{"compound": "CaLu₂S₄", "space_group": "Pnma, #62", "method": "r2SCAN", "K/G": 1.83, "longitudinal wave velocity [km s⁻¹]": 4.74, "shear sound velocity [km s⁻¹]": 2.67, "mean sound velocity vm [km s⁻¹]": 2.97, "TD [K]": 312, "amorphous limit of the lattice thermal conductivity [W/(m·K)]": 0.70}
{"compound": "Sc₂HfRh₃", "space_group": "Cmmm, #65", "method": "r2SCAN", "remark": "metallic, and in good metals electrons carry most of the heat", "K/G": 6.00, "longitudinal wave velocity [km s⁻¹]": 4.46, "shear sound velocity [km s⁻¹]": 1.65, "mean sound velocity vm [km s⁻¹]": 1.87, "TD [K]": 217, "amorphous limit of the lattice thermal conductivity [W/(m·K)]": 0.66}
{"compound": "SrP2O6", "space_group": "P21/c", "method": "r2SCAN", "K/G": 1.96, "longitudinal wave velocity [km s⁻¹]": 5.24, "shear sound velocity [km s⁻¹]": 2.89, "mean sound velocity vm [km s⁻¹]": 3.22, "TD [K]": 395, "amorphous limit of the lattice thermal conductivity [W/(m·K)]": 1.0}
{"compound": "BaCu₂SnSeS₃", "space_group": "P1, #1", "method": "r²SCAN+rVV10", "K/G": 2.17, "longitudinal wave velocity [km s⁻¹]": 3.75, "shear sound velocity [km s⁻¹]": 2.01, "mean sound velocity vm [km s⁻¹]": 2.24, "TD [K]": 231, "amorphous limit of the lattice thermal conductivity [W/(m·K)]": 0.52}
{"compound": "Mn2FeIr", "space_group": "I-4m2", "method": "r2SCAN", "remark": "metallic, and in good metals electrons carry most of the heat", "K/G": 1.89, "longitudinal wave velocity [km s⁻¹]": 4.93, "shear sound velocity [km s⁻¹]": 2.74, "mean sound velocity vm [km s⁻¹]": 3.05, "TD [K]": 382, "amorphous limit of the lattice thermal conductivity [W/(m·K)]": 1.0}
{"compound": "RhInGa", "space_group": "Pnma, #62", "method": "r2SCAN", "remark": "metallic, and in good metals electrons carry most of the heat", "K/G": 2.61, "longitudinal wave velocity [km s⁻¹]": 4.63, "shear sound velocity [km s⁻¹]": 2.33, "mean sound velocity vm [km s⁻¹]": 2.61, "TD [K]": 304, "amorphous limit of the lattice thermal conductivity [W/(m·K)]": 0.79}
{"compound": "Ca₂Cu₃AgGe₄", "space_group": "P4̄m2, #115", "method": "r2SCAN", "remark": "metallic, and in good metals electrons carry most of the heat", "K/G": 2.87, "longitudinal wave velocity [km s⁻¹]": 4.45, "shear sound velocity [km s⁻¹]": 2.17, "mean sound velocity vm [km s⁻¹]": 2.44, "TD [K]": 277, "amorphous limit of the lattice thermal conductivity [W/(m·K)]": 0.71}
{"compound": "La₃Mg₃IrIn₂", "space_group": "P6̄2m, #189", "method": "r2SCAN", "remark": "metallic, and in good metals electrons carry most of the heat", "K/G": 1.99, "longitudinal wave velocity [km s⁻¹]": 3.67, "shear sound velocity [km s⁻¹]": 2.01, "mean sound velocity vm [km s⁻¹]": 2.24, "TD [K]": 223, "amorphous limit of the lattice thermal conductivity [W/(m·K)]": 0.48}